Computed values

| crystal | symmetry | case | theory | defect formation energy E^f for a mid-gap Fermi level [eV] |
|---|---|---|---|---|
| cubic Sn4Zn3BaO12 | Im-3 | Al-for-Sn substitution, growth conditions most conducive to defect formation | r²SCAN with HSE06 band edges | 1.78 |